First-principles data

Compound	Space group	Functional	Result
Li4CuNI2	Immm, no. 71	HSE	volume of the conventional unit cell (Z = 2) 319.0 Å³; volume per atom 19.93 Å³
α-tin	-	GGA-PBEsol	volume of the conventional unit cell 278.1 Å³; number of atoms in the cell 8; volume per atom 34.77 Å³